Simulation summary

Task: estimate the GGA-PBEsol result for pyrite-type nickel diselenide.
Answer: unit cell volume (12 atoms) 198.0 Å³

Q: What does r²SCAN give for Mg14ZnO15 (I4/m)?
A: The volume of the conventional unit cell is 559.2 Å³ and the number of atoms in the cell is 60.

Q: What does PET-OMAD-S (machine-learned potential) give for La2IrAuSi2 (Imm2)?
A: The volume of the unit cell is 264.2 Å³, the number of formula units Z is 2 and the volume per atom is 22.02 Å³.

Task: estimate the r²SCAN result for Sr3VPO8 (R3m).
Answer: conventional cell volume (hexagonal axes, 39 atoms) 524.2 Å³

Task: estimate the r²SCAN result for BAsO3 (R3).
Answer: volume of the conventional unit cell (hexagonal axes) 1438 Å³, number of formula units Z 9 and volume per atom 31.96 Å³

Q: What does r²SCAN give for In6B (P-1)?
A: The unit cell volume (Z = 4) is 672.6 Å³.

Q: What does r²SCAN give for Fe4SiAs2 (I4/mcm)?
A: The cell volume (Z = 4) is 374.4 Å³ and the volume per atom is 13.37 Å³.

Task: estimate the r²SCAN result for SnGeO4 (Pnc2).
Answer: conventional cell volume 126.5 Å³ and number of formula units Z 2

Q: What does rev-vdW-DF2 give for TaSnPtS6 (P3m1)?
A: The cell volume (9 atoms) is 183.5 Å³.

Q: What does GGA-PBEsol give for RbLaSe2 (R-3m)?
A: The unit cell volume (hexagonal axes, Z = 3) is 396.5 Å³ and the volume per atom is 33.04 Å³.

Q: What does LDA give for CaCo2Si2 (I4/mmm)?
A: The unit cell volume is 141.9 Å³ and the number of atoms in the cell is 10.

Task: estimate the TM result for GaSiCN (P3m1).
Answer: unit cell volume (Z = 1) 42.97 Å³ and volume per atom 10.74 Å³

Task: estimate the rev-vdW-DF2 result for Ruddlesden-Popper Ba2ZrO4 (I4/mmm).
Answer: unit cell volume 240.0 Å³ and number of formula units Z 2

Task: estimate the r²SCAN+rVV10 result for CsSc16Hf12B6S24 (P2/m).
Answer: cell volume (59 atoms) 1056 Å³

Q: What does r²SCAN give for La3Ni2S7 (I4/mmm)?
A: The unit cell volume (24 atoms) is 483.1 Å³ and the volume per atom is 20.13 Å³.

Task: estimate the HSE06 result for AgInSeS (R3m).
Answer: unit cell volume (hexagonal axes) 256.3 Å³, number of formula units Z 3 and volume per atom 21.36 Å³